{"compound": "Cl1 F1 H8 N2", "space_group": "#216", "system": "at a pressure of 5 GPa", "method": "r²SCAN", "theoretical smallest valence-to-conduction band gap at the same k-point [eV]": 6.866}
{"compound": "ordered Cd0.5Zn0.5GeAs2", "space_group": "#82", "method": "r²SCAN", "theoretical smallest valence-to-conduction band gap at the same k-point [eV]": 0.320}
{"compound": "Cu2CrS4", "space_group": "P-42m", "system": "-2% biaxial strain in the (001) plane", "method": "HSE06", "theoretical smallest valence-to-conduction band gap at the same k-point [eV]": 1.173}
{"compound": "Sb2O3", "space_group": "P21/m", "expt.": "Sb2O3 (orthorhombic, Pccn): optical gap 3.3 eV", "method": "TASK", "theoretical smallest valence-to-conduction band gap at the same k-point [eV]": 4.133}
{"compound": "strontium titanium tin oxide Sr2Ti2SnO8", "space_group": "#12", "method": "AM05", "theoretical smallest valence-to-conduction band gap at the same k-point [eV]": 3.051}
{"compound": "half-Heusler TiCoAs", "space_group": "F-43m", "method": "MS2", "theoretical smallest valence-to-conduction band gap at the same k-point [eV]": 2.166}
{"compound": "chalcopyrite cadmium tin arsenide", "space_group": "#122", "expt.": "band gap 0.26 eV (chalcopyrite)", "method": "HSE06", "theoretical smallest valence-to-conduction band gap at the same k-point [eV]": 0.282}
{"compound": "defect chalcopyrite cadmium indium telluride", "space_group": "#82", "system": "at a pressure of 1 GPa", "expt.": "CdIn2Te4 (I-4) at ambient pressure: smallest direct gap 1.25 eV (293 K, unpolarized, optical absorption)", "method": "DD-r²SCANH", "theoretical smallest valence-to-conduction band gap at the same k-point [eV]": 1.893}
{"compound": "C9H7P3", "space_group": "#2", "system": "(001) plane strained biaxially by +2%, remaining dimensions unchanged", "method": "r²SCAN+D3(BJ)", "theoretical smallest valence-to-conduction band gap at the same k-point [eV]": 1.360}
{"compound": "lead mercury magnesium telluride PbHg2MgTe4", "space_group": "#160", "method": "HSE06", "theoretical smallest valence-to-conduction band gap at the same k-point [eV]": 0.826}
{"compound": "K3AsS4 (potassium thioarsenate)", "space_group": "#217", "method": "MN12-SX", "theoretical smallest valence-to-conduction band gap at the same k-point [eV]": 3.330, "directionally averaged hole effective mass (harmonic mean) [mₑ]": 1.535}
{"compound": "cadmium lead selenide CdPb4Se5", "space_group": "#139", "method": "HSE06", "theoretical smallest valence-to-conduction band gap at the same k-point [eV]": 1.077, "directionally averaged hole effective mass (harmonic mean) [mₑ]": 0.224}